Computed values

formula, space group, method, remark, result
Li5FeN2, P6/mmm, r2SCAN, -, net moment per formula unit 0.00 μB
Cs2ThCl6, Fm-3m, PBE, -, magnetic moment per formula unit 0.00 μB
SrInSn4, "Cmmm, No. 65", PBEsol, -, magnetic moment 0.00 μB/formula unit
RbHo(SO4)2, "P-3m1, No. 164", r2SCAN, 4f moments left out, magnetic moment per formula unit 0.00 μB
K2CaTe2, "I41/acd, No. 142", r2SCAN+rVV10, -, total magnetic moment per formula unit 0.00 μB
Rb2KNiO3, "P21/c, No. 14", PBE+U, -, total magnetic moment per formula unit 0.00 μB
Ta44PdB90, "C2/m, No. 12", r2SCAN, -, total spin moment 0.00 μB per formula unit
K2WF7, P1, r2SCAN+U, the magnetic order is undecided, net moment 1.0 μB/formula unit
YCo3B2, "P6/mmm, No. 191", BLYP, -, magnetic moment 0.00 μB per formula unit
distorted perovskite SrHfS3, -, r2SCAN+rVV10, -, M_tot 0.00 μB per formula unit
CaPtCd, "Pnma, No. 62", r2SCAN+rVV10, -, total magnetic moment per formula unit 0.00 μB
Li3Mn2O5, "C2/m, No. 12", r2SCAN+U, -, total spin moment 0.00 μB/formula unit